[r²SCAN] wurtzite aluminium nitride, C-on-N substitution (remark: C_N(+5) may not be converged; C_N(+4) may not be converged): charge-state transition level (+4/+5) referenced to the VBM = -0.63 eV
[r²SCAN + spin-orbit coupling] orthorhombic B2C3Th2 (Pnnm, no. 58) (remark: The undoped crystal's own electrons and holes change the coefficient by 10 μV/K or more up to 10²¹ per cm³ at 300 K, up to 10²¹ at 600 K and up to 10²¹ at 900 K, and the second set's often at heavier doping and lower temperature too. Those values, of which some even have their sign reversed, hang on the overlap, and on giving electrons and holes the same relaxation time. r2SCAN can close a real gap. HSE06 gives these bands no gap): undoped thermopower at 300 K with ∇T along c = -20 μV K⁻¹, undoped thermopower at 600 K with ∇T along c = -31 μV K⁻¹, undoped thermopower at 900 K with ∇T along c = -38 μV K⁻¹